{"formula": "Ba2YWO6", "sg": "P42/m", "xc": "r2SCAN+U and HSE06", "high-frequency dielectric constant ε∞": 4.92, "phonon contribution to the static permittivity": 24.2, "refractive index": 2.22, "birefringence": 0.125, "electronic zero-frequency reflectivity R(0)": 0.143, "αel [Å³ per formula unit]": 20.2}
{"formula": "MgAg2Zn2", "sg": "P4/mbm", "xc": "r²SCAN", "unscreened Drude plasma frequency ħω_p [eV]": 5.87, "lowest bare plasma energy over all polarisations [eV]": 5.71, "energy of the lowest plasmon mode [eV]": 10.77, "Q_LSP (−ε′/ε″) at 633 nm": 0.51, "fraction of incident sunlight absorbed by an opaque specimen [%]": 26, "T_vis of a 10 nm film [%]": 14}